{"formula": "W3Te2Se4", "sg": "P-6m2", "xc": "r²SCAN+rVV10", "energy above the ground-state hull [meV atom⁻¹]": 50, "cohesive energy [eV/atom]": 4.95, "ρ_calc [g/cm3]": 9.05, "formation energy with SOC [eV/atom]": -0.371}
{"formula": "orthorhombic Co₂(TeO₃)Br₂", "sg": "Pccn", "xc": "r²SCAN+U+rVV10", "energy above the ground-state hull [meV atom⁻¹]": 2, "ρ_calc [g/cm3]": 4.73, "formation energy with SOC [eV/atom]": -1.026}
{"formula": "triclinic C₉H₁₀N₂O₅", "sg": "P-1", "xc": "r²SCAN+rVV10", "energy above the ground-state hull [meV atom⁻¹]": 172, "cohesive energy [eV/atom]": 4.96, "ρ_calc [g/cm3]": 1.64}
{"formula": "triclinic Na₂(UO₂)₃(P₂O₇)₂", "sg": "P-1", "xc": "r2SCAN meta-GGA", "energy above the ground-state hull [meV atom⁻¹]": 0.0, "cohesive energy [eV/atom]": 5.85, "ρ_calc [g/cm3]": 4.72, "formation energy with SOC [eV/atom]": -2.797}
{"formula": "monoclinic TlAuSnS₃", "sg": "P2₁/m", "xc": "r²SCAN+rVV10", "energy above the ground-state hull [meV atom⁻¹]": 55, "cohesive energy [eV/atom]": 3.52, "ρ_calc [g/cm3]": 6.72, "formation energy with SOC [eV/atom]": -0.342}
{"formula": "monoclinic BaLa₂RuO₇", "sg": "P2₁/c", "xc": "r2SCAN meta-GGA", "energy above the ground-state hull [meV atom⁻¹]": 0.0, "cohesive energy [eV/atom]": 5.99, "ρ_calc [g/cm3]": 6.60}
{"formula": "RaMnF4", "sg": "Cmc21", "xc": "r²SCAN+U", "energy above the ground-state hull [meV atom⁻¹]": 0.0, "ρ_calc [g/cm3]": 5.96, "formation energy with SOC [eV/atom]": -3.536}
{"formula": "rhombohedral CsIn₂NpI₆", "sg": "R3", "xc": "r²SCAN+U", "energy above the ground-state hull [meV atom⁻¹]": 40, "ρ_calc [g/cm3]": 4.42}
{"formula": "triclinic C₁₀H₁₆Cl₂N₄O₃", "sg": "P-1", "xc": "r²SCAN+rVV10", "energy above the ground-state hull [meV atom⁻¹]": 289, "cohesive energy [eV/atom]": 4.41, "ρ_calc [g/cm3]": 1.51}
{"formula": "herbertsmithite (Cu₃Zn(OH)₆Cl₂)", "xc": "r²SCAN+U", "energy above the ground-state hull [meV atom⁻¹]": 0.0, "ρ_calc [g/cm3]": 3.76}
{"formula": "tetragonal CaLa₂Te₄", "sg": "I-42d", "xc": "r²SCAN+rVV10", "energy above the ground-state hull [meV atom⁻¹]": 19, "cohesive energy [eV/atom]": 4.83, "ρ_calc [g/cm3]": 6.13, "formation energy with SOC [eV/atom]": -1.871}
{"formula": "monoclinic Rb₂Ce₂US₆", "sg": "C2/m", "xc": "r²SCAN+rVV10", "energy above the ground-state hull [meV atom⁻¹]": 34, "cohesive energy [eV/atom]": 5.18, "ρ_calc [g/cm3]": 4.22, "formation energy with SOC [eV/atom]": -2.017}